Calculated properties

Calculations on epsilon-InSe with r²SCAN yield a Frohlich mass (hole) of 0.43 m_e and a Frohlich mass (electron) of 0.12 m_e.
With r²SCAN, we obtain for orthorhombic CaO₂ (No. 33) (remark: The zero-point shift is larger than 1.5 eV, far beyond any that we have tested, so it's doubtful) a Frohlich mass (hole) of 7.5 m_e and a Frohlich mass (electron) of 2.9 m_e.
Calculations on chalcopyrite InAlAs₂ with r²SCAN yield a Frohlich mass (hole) of 0.49 m_e and a Frohlich mass (electron) of 0.087 m_e.